Computed values

When In3Te (space group Pm-3m) is calculated with r2SCAN+rVV10, the width of the energy window where the principal components of Re ε differ in sign is 0.00 eV, the C* value in CIELAB colour space is 3, the L* is 83, the redness (a*) is 3, the CIELAB yellow-blue coordinate b* is 0.00 and the plasma energy (minimum over polarisation directions) is 5.48 eV.

We ran r2SCAN+rVV10 on Ti₂ScB₂O₂ (space group No. 166) and found that its width of the energy window where the principal components of Re ε differ in sign is 0.00 eV, its C* value in CIELAB colour space is 14, its L* is 79, its redness (a*) is -9, its CIELAB yellow-blue coordinate b* is 10 and its plasma energy (minimum over polarisation directions) is 2.99 eV.